Computed values

optPBE-vdW gives Co2Ag2CuRu [#12] a near-Fermi-level density of states (DOS, window half-width ≈ 0.4 eV) of 0.943 states/eV per atom, a spin polarization ratio near the Fermi energy of -40.89 % and a maximum local spin moment of 1.773 μ_B. r²SCAN predicts that Hf8Rh2O [#12] has a ⟨V_Bader⟩(Hf) of 18.4 Å3, a ⟨V_Bader⟩(Rh) of 24.1 Å3 and a ⟨V_Bader⟩(O) of 10.9 Å3. r²SCAN gives Ag2ZnF8 [#14] a calculated energy gap of 1.35 eV. r²SCAN gives Mn2GaCr3Se8 [R-3m] a magnetization M of 0.00 Bohr magnetons per atom.